DFT results

Pb2Lu2ZnW2O12 [R-3] by HSE06+BSE (remark: doubtful) -> binding energy of the lowest direct exciton 0.370 eV, refractive index at 589 nm with excitons 2.514
GaZn₁₁Zr [C2/m, no. 12] by r2SCAN meta-GGA -> interband ε2 (3 eV) 29, interband ε2 (5 eV) 5.1
MnY₃Li₃S₈ [R3̄m, no. 166] by r2SCAN shifted to the HSE06 gap -> refractive index at 589 nm (across c) 2.73, refractive index at 589 nm (along c) 2.60
Sn₃ScLu₂O₆ [C2/m, no. 12] by r2SCAN meta-GGA -> lowest optical phonon at the zone centre (negative if imaginary) 53.17 cm⁻¹
Pt3Zn2Ga [P-3m1] by r2SCAN meta-GGA -> unscreened plasma energy of free electrons 7.60 eV, least unscreened plasma energy over polarisations 7.38 eV, lowest plasmon 19.61 eV, plasmonic quality −ε1/ε2 at 633 nm 0.81, sunlight absorbed by an opaque piece 31 %, daylight through a 10 nm film 45 %
As3TeS2 [P-3m1] by rev-vdW-DF2 -> formation energy -0.10 eV/atom
CuBaF₄ [P4/mbm, no. 127] by MVS (remark: doubtful) -> hole mass (harmonic mean over directions) 5.936 m_e
Sc₂AsTe [R3̄m, no. 166] by r2SCAN meta-GGA -> resistivity rise at 300 K 0.37 % per K, resistivity at 77 K 3.2 μΩ cm, resistivity of 8nm wire along best of three axes at 300 K 37 μΩ cm, current weighted mean free path at 300 K 7.7 nm, Drude lifetime at 300 K 14 fs, electronic thermal conductivity by Wiedemann Franz at 300 K 30 W/(m K)
SnIn₃La₄ [I4/mmm, no. 139] by r2SCAN meta-GGA -> nearest neighbours (La–In) 3.40 Å, nearest neighbours (La–Sn) 3.42 Å
CuAl₂(110)/SrZn₂As₂(0001) junction by r2SCAN+rVV10 -> shortest distance across 2.46 Å, interface dipole 0.07 eV
AlBN₂ [P2, no. 3] by r2SCAN meta-GGA -> density 2.96 g/cm³, energy above competing phases 103 meV/atom, cohesive energy 6.24 eV/atom
PtPd₅Ba₈ [I4̄, no. 82] by r2SCAN meta-GGA -> electrons per atom (filled shells, Ba 5p) 6.0, band centre from the Fermi level (filled shells, Ba 5p) -14.05 eV, electrons per atom (filled shells, Pd 4d) 9.7, band centre from the Fermi level (filled shells, Pd 4d) -2.64 eV, electrons per atom (filled shells, Pt 5d) 9.5, band centre from the Fermi level (filled shells, Pt 5d) -2.74 eV